DFT results

compound & space group & method & result \\
\hline
In$_3$Sn & I4/mmm & MACE-MPA-0 (machine-learned potential) & unit-cell volume 218.5 Å³; number of atoms in the cell 8; volume per atom 27.31 Å³ \\
LuCoC$_2$ & P4/nmm & PET-OMat-S (machine-learned potential) & unit-cell volume (8 atoms) 87.08 Å³ \\
NaUOsO6 & P21 & r²SCAN & unit-cell volume 243.0 Å³; number of atoms in the cell 18 \\
NaLuBi$_2$O$_6$ & R3 & PBEsol & unit-cell volume (hexagonal axes, Z = 3) 439.0 Å³ \\